Simulation summary

Q: What does DFT-r2SCAN give for SnLaAl (space group I4/mmm, No. 139)?
A: The Drude plasma energy (mean over directions) is 3.443 eV, the Drude plasma energy (in the basal plane) is 3.580 eV, the Drude plasma energy (along c) is 3.151 eV, the resistivity times mean free path, ρλ (mean over directions) is 22.13 10⁻¹⁶ Ω m², the resistivity times mean free path, ρλ (in the basal plane) is 21.97 10⁻¹⁶ Ω m² and the resistivity times mean free path, ρλ (along c) is 22.47 10⁻¹⁶ Ω m².